Calculated properties

crystal & symmetry & system & functional & work function Φ [eV] \\
\hline
(010) Zr$_3$GaC surface & Cmcm, no. 63 & terminated by 2 Zr, with Zr beneath & r2SCAN & 3.60 \\
Hf5AgBi3 & P63/mcm & (11-22) surface & r2SCAN & 3.84 \\